{"formula": "Cu2ZnSiSSe3", "sg": "Cm", "xc": "r2SCAN-L", "volume of the conventional unit cell [Å³]": 328.1, "number of formula units Z": 2}